Computed values

* AlRhCl6 (C2, no. 5): r2SCAN+rVV10 principal EFG component Vzz at the Al site 0.25 ×10²¹ V/m², electric field gradient asymmetry η at the aluminum nucleus 0.04, Al quadrupolar coupling magnitude 0.894 MHz, highest pure quadrupole resonance frequency of aluminum 0.268 MHz, principal EFG component Vzz at the Rh site -0.112 ×10²¹ V/m², electric field gradient asymmetry η at the rhodium nucleus 0.51
* C9H14Br2O2 (P-1, no. 2): r2SCAN+rVV10 nearest-neighbour bond length d(C–H) 1.09 angstrom, nearest-neighbour bond length d(C–O) 1.42 angstrom, nearest-neighbour bond length d(C–Br) 1.98 angstrom